According to MS2, B20 MnSi [P213] has a total spin moment of 1.0 μB/formula unit.